With DFT (r2SCAN), we obtain for trigonal SiC (P3m1) (+0.75% shear strain between [11-20] and [0001]) a hole conductivity effective mass (directional harmonic mean) of 0.618 m_0, a median of the energy distribution of optical transitions of 8.004 eV, a ΔE vs. the undeformed cell of 0.317 meV per atom and a shearing stress (τ) of 1.308 GPa. In experiments on unstrained SiC (phase not stated), the hole mass is 1 m_e. Calculations on rhombohedral ZnPbSn2O6 (R3) with revTPSS yield a hole conductivity effective mass (directional harmonic mean) of 1.709 m_0. With r2SCAN+D3(BJ), we obtain for rhombohedral GaS (R-3m) (+2% biaxial strain in the (10-10) plane) a hole conductivity effective mass (directional harmonic mean) of 0.519 m_0, a ΔE vs. the undeformed cell of 3.763 meV per atom and an average in-plane stress (σ_xx + σ_yy)/2 (tensile > 0) of 1.413 GPa. With DFT (PBEsol), we obtain for monoclinic MgCd2ZnO4 (Pm) a hole conductivity effective mass (directional harmonic mean) of 0.395 m_0, a G_VRH of 27.07 GPa, an E_VRH of 75.39 GPa, a polycrystalline Poisson's ratio ν (Hill average) of 0.392, a longitudinal sound speed in the polycrystalline material of 5.184 km s⁻¹ and a transverse acoustic velocity v_T in polycrystalline form of 2.181 km s⁻¹.